First-principles data

α-Ta was studied in SCAN, where its volume of the conventional unit cell (2 atoms) equals 35.21 Å³ and its volume per atom equals 17.61 Å³.
Co2Pt3Ni (P1) was studied in EAM (force field), where its volume of the conventional unit cell equals 77.43 Å³ and its number of formula units Z equals 1.
ZnRhCoNb (F4̄3m) was studied in DFT-r2SCAN, where its volume of the conventional unit cell (16 atoms) equals 223.2 Å³ and its volume per atom equals 13.95 Å³.
Within DFT-r2SCAN, GaLiC (F4̄3m) (remark: doubtful: two programs disagree under PBEsol) is found to have a volume of the conventional unit cell of 121.3 Å³ and a number of atoms in the cell of 12.
In₃AuAs₂Se₂ (P4̄m2) was studied in DFT-PBEsol, where its volume of the conventional unit cell equals 221.7 Å³, its number of formula units Z equals 1 and its volume per atom equals 27.71 Å³.
Ge7Si (Cm) was studied in SevenNet-0 (machine-learned potential), where its volume of the conventional unit cell equals 370.6 Å³ and its number of formula units Z equals 2.
PtSiGe (Pmn2₁) was studied in DFT-HSE06, where its volume of the conventional unit cell equals 99.82 Å³ and its number of atoms in the cell equals 6.
Within rev-vdW-DF2, WFeS₃Se (P3m1) is found to have a volume of the conventional unit cell (Z = 1) of 105.6 Å³.
Within DFT-PBEsol, AlNi₂ZrY (Imm2) is found to have a volume of the conventional unit cell (Z = 2) of 169.0 Å³ and a volume per atom of 16.90 Å³.
Within DFT-PBEsol, CdNaSb (P6₃/mmc) is found to have a volume of the conventional unit cell (6 atoms) of 163.4 Å³ and a volume per atom of 27.24 Å³.
Within DFT (LDA), wurtzite AlAs (P63mc) is found to have a volume of the conventional unit cell (Z = 2) of 89.51 Å³ and a volume per atom of 22.38 Å³.
B19 PtTi (Pmma) was studied in SCAN, where its volume of the conventional unit cell equals 60.56 Å³, its number of atoms in the cell equals 4 and its volume per atom equals 15.14 Å³.
InZnCsCl₆ (P312) was studied in DFT-PBEsol, where its volume of the conventional unit cell equals 279.8 Å³, its number of atoms in the cell equals 9 and its volume per atom equals 31.09 Å³.
NiAs-type MgTe (P63/mmc) was studied in AM05, where its volume of the conventional unit cell (4 atoms) equals 105.7 Å³ and its volume per atom equals 26.43 Å³.
Within DFT-r2SCAN, WHfMgN₄ (P4₁22) is found to have a volume of the conventional unit cell (Z = 4) of 335.2 Å³.
Nb₄TaTiN₆ (P6̄m2) was studied in DFT-PBEsol, where its volume of the conventional unit cell equals 123.1 Å³ and its number of formula units Z equals 1.
La₄P₃Sb (Cmmm) was studied in PET-OMat-S (machine-learned potential), where its volume of the conventional unit cell equals 471.3 Å³ and its number of formula units Z equals 2.
chalcopyrite AgAlS2 (I-42d) was studied in revPBE, where its volume of the conventional unit cell (16 atoms) equals 356.3 Å³ and its volume per atom equals 22.27 Å³.
Within DFT-r2SCAN, In6GaSb2As5 (R3m) is found to have a volume of the conventional unit cell (hexagonal axes) of 1238 Å³ and a number of atoms in the cell of 42.
CsMgAlF6 (Imma) was studied in r²SCAN0, where its volume of the conventional unit cell (36 atoms) equals 499.0 Å³ and its volume per atom equals 13.86 Å³.
Within DFT-r2SCAN, Th₄Sr₂H₁₃ (Pmmm) is found to have a volume of the conventional unit cell of 254.4 Å³ and a number of formula units Z of 1.
β-Y₂Si₂O₇ (C2/m) was studied in DFT (LDA), where its volume of the conventional unit cell equals 276.2 Å³, its number of atoms in the cell equals 22 and its volume per atom equals 12.56 Å³.
HfTa₂C₃ (I4/mmm) was studied in PET-OMat-S (machine-learned potential), where its volume of the conventional unit cell equals 139.3 Å³ and its number of formula units Z equals 2.
Within DFT-r2SCAN, Sn₂CoCu₄S₇ (C2) (remark: not the ground state) is found to have a volume of the conventional unit cell (28 atoms) of 549.4 Å³.
c-BAs was studied in HSE06+D3, where its volume of the conventional unit cell equals 105.4 Å³ and its number of formula units Z equals 4.
Sn₆Au₃NiPd₂ (C2/m) was studied in DFT-r2SCAN, where its volume of the conventional unit cell (24 atoms) equals 497.1 Å³ and its volume per atom equals 20.71 Å³.
TaRuAs (F-43m) was studied in PET-OMat-S (machine-learned potential), where its volume of the conventional unit cell equals 213.5 Å³, its number of formula units Z equals 4 and its volume per atom equals 17.79 Å³.
Y2Pd2In (C2/c) was studied in DFT-r2SCAN, where its volume of the conventional unit cell equals 440.4 Å³ and its number of atoms in the cell equals 20.
Cd₂Pt₂MnCr (R3m) was studied in PET-OMat-S (machine-learned potential) (remark: not the ground state), where its volume of the conventional unit cell (hexagonal axes, Z = 3) equals 382.7 Å³.
PbSnGe₂ (Pmn2₁) was studied in DFT-PBEsol, where its volume of the conventional unit cell (8 atoms) equals 239.4 Å³ and its volume per atom equals 29.93 Å³.
Within DFT-HSE06, CdPb₃Te₃S (Pmmm) is found to have a volume of the conventional unit cell (Z = 1) of 248.6 Å³ and a volume per atom of 31.08 Å³.
La2Ir2ZnPd (C2/m) was studied in vdW-DF, where its volume of the conventional unit cell equals 245.6 Å³ and its number of formula units Z equals 2.